Simulation summary

LDA predicts that rock-salt VC (space group Fm-3m) has a conventional cell volume (8 atoms) of 68.42 Å³.

r²SCAN predicts that PbHg3SeTe3 (space group R3m) has a cell volume (hexagonal axes, Z = 3) of 878.9 Å³.

PET-OMAD-S (machine-learned potential) predicts that RbKNa2MgZn3P4 (space group Cm) has a conventional cell volume of 528.1 Å³ and a number of formula units Z of 2.

r²SCAN gives Sr3CaPt4Ga2 (space group C2) a cell volume (20 atoms) of 461.6 Å³.

PBEsol gives AgGaSe2 (space group R-3m) a volume of the unit cell (hexagonal axes) of 235.1 Å³ and a number of atoms in the cell of 12.

PBEsol gives Ni2ZnO4 (space group I4_1/a) a conventional cell volume of 271.0 Å³ and a number of atoms in the cell of 28.

PBEsol gives L10 PtHg a conventional cell volume of 34.53 Å³, a number of formula units Z of 1 and a volume per atom of 17.26 Å³.

r²SCAN+D3(BJ) predicts that TiSe2 (space group R-3m) has a volume of the unit cell (hexagonal axes) of 202.0 Å³, a number of formula units Z of 3 and a volume per atom of 22.45 Å³.

SevenNet-l3i5+D3(BJ) (machine-learned potential) gives YLiH2F2 (space group R3m) a unit cell volume (hexagonal axes, 18 atoms) of 244.7 Å³ and a volume per atom of 13.59 Å³.

r²SCAN predicts that Pt5Cu (space group Pm) has a unit cell volume (Z = 1) of 89.27 Å³.

rev-vdW-DF2 predicts that Mg2Al2Se5 (space group P-3m1) has a unit-cell volume of 210.5 Å³, a number of formula units Z of 1 and a volume per atom of 23.39 Å³.

rVV10 gives TiSTe (space group C2/m) a volume of the unit cell (Z = 4) of 297.9 Å³ and a volume per atom of 24.82 Å³.